DFT results

Compound & Space group & Theory & Result \\
\hline
Mo₂O₆·H₂O & R3 & r2SCAN+rVV10 & lowest optical phonon frequency 33 cm-1; maximum phonon frequency ω_max at Γ (with NAC) 3501 cm-1 \\
HgBa₂O₃ & P-6m2 & r2SCAN+rVV10 & lowest optical phonon frequency -16 cm-1; maximum phonon frequency ω_max at Γ (with NAC) 724 cm-1 \\
K2MgF4 & I4/mmm & r2SCAN+rVV10 & lowest optical phonon frequency 120 cm-1; maximum phonon frequency ω_max at Γ (with NAC) 569 cm-1; total width Δω of the hyperbolic spectral ranges 272 cm-1; frequency of the softest polar mode 155 cm-1 \\
TaC₂O₄ & Cm & r2SCAN+rVV10 & lowest optical phonon frequency 33 cm-1; maximum phonon frequency ω_max at Γ (with NAC) 1844 cm-1; total width Δω of the hyperbolic spectral ranges 694 cm-1; frequency of the softest polar mode 33 cm-1 \\
PdP₄S₅ & Cm & r2SCAN+rVV10 & lowest optical phonon frequency 58 cm-1; maximum phonon frequency ω_max at Γ (with NAC) 502 cm-1 \\
PbBiScSe4 & P2/m & r2SCAN+rVV10 & lowest optical phonon frequency 24 cm-1; maximum phonon frequency ω_max at Γ (with NAC) 247 cm-1 \\
HfS₂ & P4₂/mnm & r2SCAN+rVV10 & lowest optical phonon frequency -14 cm-1; maximum phonon frequency ω_max at Γ (with NAC) 426 cm-1 \\
montroydite (HgO) & Pnma & r2SCAN+rVV10 & lowest optical phonon frequency 37 cm-1; maximum phonon frequency ω_max at Γ (with NAC) 664 cm-1; total width Δω of the hyperbolic spectral ranges 273 cm-1 \\
RbScSe2 & R-3m & r2SCAN+rVV10 & lowest optical phonon frequency 80 cm-1; maximum phonon frequency ω_max at Γ (with NAC) 296 cm-1; total width Δω of the hyperbolic spectral ranges 143 cm-1 \\
TlBa₂NaPo₄ & I-42m & r2SCAN+rVV10 & lowest optical phonon frequency 36 cm-1; maximum phonon frequency ω_max at Γ (with NAC) 144 cm-1 \\
CuCsF₄ & I4/mcm & r2SCAN+rVV10 & lowest optical phonon frequency -61 cm-1; maximum phonon frequency ω_max at Γ (with NAC) 716 cm-1 \\
TlI₃ & R-3m & r2SCAN+rVV10 & lowest optical phonon frequency 38 cm-1; maximum phonon frequency ω_max at Γ (with NAC) 161 cm-1; frequency ω for in-phase motion of thallium and its periodic copies 49 cm-1 \\